| formula | space group | functional | 50 K vibrational entropy [J/(mol K)] | 100 K vibrational entropy [J/(mol K)] | 200 K vibrational entropy [J/(mol K)] | 298 K vibrational entropy [J/(mol K)] | 600 K vibrational entropy [J/(mol K)] | 1000 K vibrational entropy [J/(mol K)] |
|---|---|---|---|---|---|---|---|---|
| K₄HgAs₂ | R-3m, No. 166 | r2SCAN+rVV10 | 64.4 | 149.1 | 257.6 | 324.8 | 445.2 | 534.1 |